Formula	Symmetry	Functional	Remark	Result
Y2H2SeS3	Pm, no. 6	r2SCAN+D3(BJ)	-	conventional cell volume 175.4 Å³; number of atoms in the cell 8
RhNiCu	P3m1	DFT-HSE06	-	conventional cell volume 37.80 Å³; number of atoms in the cell 3
In3Se2	R-3m, no. 166	r2SCAN+rVV10	-	unit cell volume (hexagonal axes) 450.9 Å³; number of formula units Z 3
TiVMnFe	P4mm, no. 99	DFT-PBEsol	-	conventional cell volume 47.60 Å³; number of formula units Z 1; volume per atom 11.90 Å³
In5PAs4	R3m, no. 160	DFT-PBEsol	-	cell volume V (hexagonal axes) 828.7 Å³; number of atoms in the cell 30; volume per atom 27.62 Å³
In3As2Sb	I-4m2	PET-OMat-S (machine-learned potential)	-	unit cell volume (12 atoms) 382.7 Å³; volume per atom 31.90 Å³
PtCrSbO6	P21	r2SCAN+U	-	unit cell volume 389.9 Å³; number of atoms in the cell 36
bromellite (beryllium monoxide)	-	TPSS	-	unit cell volume (4 atoms) 27.89 Å³; volume per atom 6.973 Å³
Cs2CaCd2Te4	C2/m, no. 12	DFT-PBEsol	-	unit-cell volume (18 atoms) 659.7 Å³
Sc4Pd4SnPb	P4/mbm, no. 127	DFT-PBEsol	-	unit-cell volume (Z = 2) 375.2 Å³
Ti2CuAl3	Cmmm, no. 65	vdW-DF3-opt1	-	unit cell volume (12 atoms) 178.1 Å³; volume per atom 14.85 Å³
Hf6SnBAs	P-6	DFT-r2SCAN	-	unit cell volume (Z = 1) 169.9 Å³
CrTiCO	Cm, no. 8	PW91	-	volume of the conventional unit cell 77.55 Å³; number of formula units Z 2; volume per atom 9.694 Å³
RuBiAs	P21/c, no. 14	SevenNet-0 (machine-learned potential)	-	unit cell volume (12 atoms) 259.3 Å³
Sr2CdAs2	Cmc21, no. 36	DFT-HSE06	-	volume of the unit cell (20 atoms) 581.5 Å³; volume per atom 29.07 Å³
Sr4Ir4TlCdSi2	I4mm	vdW-DF3-opt1	-	cell volume (Z = 2) 566.8 Å³
B2PAs	I-42d, no. 122	PET-MAD-S 1.6 (machine-learned potential)	-	conventional cell volume (16 atoms) 201.8 Å³; volume per atom 12.61 Å³
Cs5AgTe3	P-62m, no. 189	DFT-PBEsol	-	unit cell volume (9 atoms) 471.0 Å³
tetragonal gamma-lithium metaaluminate	-	PET-OMAD-S (machine-learned potential)	-	cell volume (16 atoms) 167.6 Å³
AgTlGeF6	F-43m	DFT-PBEsol	-	volume of the conventional unit cell 603.9 Å³; number of atoms in the cell 36
In2GaAlO6	R3, no. 146	SevenNet-l3i5 (machine-learned potential)	-	unit-cell volume (hexagonal axes) 336.4 Å³; number of atoms in the cell 30
Ga3AlN2Sb2	Cm, no. 8	DFT-r2SCAN	-	cell volume 322.1 Å³; number of atoms in the cell 16; volume per atom 20.13 Å³
Mo2CSi	Imm2, no. 44	DFT-HSE06	-	unit cell volume 93.99 Å³; number of atoms in the cell 8; volume per atom 11.75 Å³
Ba3SeCl4	I4/mcm, no. 140	DFT-PBE	-	unit-cell volume 995.2 Å³; number of atoms in the cell 32
zinc telluride	P42/mnm, no. 136	DFT (LDA)	-	unit cell volume (8 atoms) 235.1 Å³
NaHf3S6	C2/m, no. 12	r2SCAN+rVV10	-	unit cell volume 453.4 Å³; number of atoms in the cell 20
InGaPAs	P2221, no. 17	MACE-MPA-0 (machine-learned potential)	-	unit cell volume (8 atoms) 201.1 Å³
AgIn2S3I	Cm, no. 8	r2SCAN+SOC	-	unit-cell volume (14 atoms) 397.6 Å³; volume per atom 28.40 Å³
RuCoPtNi	Pmmm, no. 47	PET-OMat-S (machine-learned potential)	not the ground state	conventional cell volume (4 atoms) 51.47 Å³; volume per atom 12.87 Å³
CoPd3Sn4	Pm, no. 6	DFT-r2SCAN	-	cell volume (8 atoms) 151.1 Å³
PtBe2B2	Pmmn, no. 59	DFT-r2SCAN	-	unit cell volume 88.80 Å³; number of atoms in the cell 10
KVMoO6	R3m, no. 160	r2SCAN+rVV10	-	unit-cell volume (hexagonal axes, Z = 3) 344.5 Å³